Calculated properties

RuIr2Co intermetallic (P4/mmm, #123)
functional: PBEsol
remark: without LO-TO splitting
ω_max(Γ): 272 1/cm

barium iron oxide (BaFe4O7) (C2/c, #15)
functional: r2SCAN+U
ΔEf: -1.9 eV per atom

FSTb (P4/nmm, #129), point defect Mg_Tb
functional: r2SCAN with HSE06 band edges
remark: further charges may be stable
N_unpaired (excluding 4f, q = 0): 1
N_unpaired (excluding 4f, q = -1): 0.00

Nb2MoRh intermetallic (P4/mmm, #123)
functional: r²SCAN
product of resistivity and electron mean free path along the least favourable axis: 9.83 ×10⁻¹⁶ Ω m²

manganese fluoride (Mn3F10) (P-1, #2)
functional: HSE06
calculated bandgap energy: 1.7 eV

wurtzite-stannite Cu2CdGeS4 (Pmn21)
functional: r2SCANh
εs: 9

manganese iron boride (MnFeB) (C2/m, #12), (001) facet
functional: r²SCAN
electron work function: 3.9 eV

MoCoGa intermetallic (F-43m, #216)
functional: HSE06
calculated bandgap energy: 0.3 eV